First-principles data

| crystal | symmetry | functional | peak figure of merit with holes at 600 K for the lattice scaled from 300 K |
|---|---|---|---|
| CuZn2AlTe4 | I-42m | derived from AMSET without the carriers' screening of phonons (r2SCAN's bands fitted to HSE06's, with spin-orbit coupling), and from the phonons' Boltzmann equation (r2SCAN) | 0.179 |